[r2SCAN] HfMn5 (space group F-43m): net magnetic moment = 0.00 μB/formula unit
[r²SCAN+rVV10] LuScO2I2 (space group Pmm2): magnetic moment = 0.00 μB/formula unit
[r2SCAN] In9Ni13 (space group P-3m1): net moment = 0.00 μB/formula unit
[PBEsol] Mg4N5Re (space group P-1): net moment per formula unit = 0.00 μB
[r2SCAN] Na3ScF6 (space group P21/c): magnetic moment = 0.00 μB/formula unit
[PBE] cubic potassium antimonide: magnetic moment = 0.00 μB per formula unit
[r2SCAN] Ag2InTm (space group Fm-3m) (remark: other calculations of this phase find no net moment): net magnetic moment per formula unit = 1.58 μB
[r2SCAN] Eu2STe (space group P4/mmm) (remark: another spin order may be lower): net magnetic moment = 13.99 μB/formula unit
[r2SCAN] CdMg5S6 (space group C2/m): net magnetic moment per formula unit = 0.00 μB
[r2SCAN] Mg12Sr (space group I4/mmm): magnetic moment = 0.00 μB per formula unit
[r²SCAN+rVV10] CaMnRhSi2 (space group I-4m2): magnetic moment = 2.74 μB per formula unit
[r2SCAN] AuFe3N (space group Pm-3m): magnetic moment per formula unit = 8.11 μB
[r²SCAN+rVV10] In2Mg5S8 (space group P-3m1): total spin moment per formula unit = 0.00 μB
[HSE06+D3] wurtz-stannite Cu2MgSe4Si: magnetic moment per formula unit = 0.00 μB
[r2SCAN] CeHN (space group F-43m): net magnetic moment = 0.00 μB per formula unit
[vdW-DF-cx] F6FeRb (space group R-3) (remark: other calculations of this phase find no net moment): total spin moment per formula unit = 3.00 μB
[rev-vdW-DF2] S4TaW (space group P-6m2): total spin moment = 0.00 μB/formula unit
[r²SCAN+rVV10] K3O4Rb (space group C2): magnetic moment per formula unit = 0.00 μB
[r2SCAN] BaMgO6SrW (space group P4/nmm): net moment = 0.00 μB/formula unit
[vdW-DF-cx] Ni2MnIn (space group Fm-3m): total magnetic moment = 4.21 μB/formula unit
[r2SCAN] Heusler Cu2InMn: total spin moment = 3.96 μB/formula unit
[r2SCAN] Ac2N4Pa (space group Pbam): total magnetic moment = 0.79 μB/formula unit
[HSE06] YCo2Mg3 (space group P6/mmm) (remark: another spin order may be lower): magnetic moment per formula unit = 3.40 μB
[r2SCAN] O6Tb2Te (space group P-31m) (remark: 4f moments left out): net moment per formula unit = 0.00 μB